Computed values

Within r2SCAN, NiPt2Ag (space group R3m) is found to have a site moments (Ni) of 1.11 μB.

Within r2SCAN, Rb3AgNp2O9 (space group P-3m1) is found to have a volume of 16.2 Å³/atom.

GdScGe (space group I4/mmm) was studied in r2SCAN, where its bulk modulus equals 75 GPa.

Bi4(BO3)4(O2) (space group P-1) was studied in r2SCAN shifted to the HSE06 gap, where its refractive index at long wavelengths equals 1.88, its electronic permittivity equals 3.52, its refractive index at 589 nm equals 1.92, its birefringence at long wavelengths equals 0.075, its birefringence at 589 nm equals 0.089 and its Abbe number equals 25.